Simulation summary

Task: estimate the PBEsol result for the Nb₁₄S₅(001) surface (Pnma, #62).
Answer: surface energy 2.01 J/m2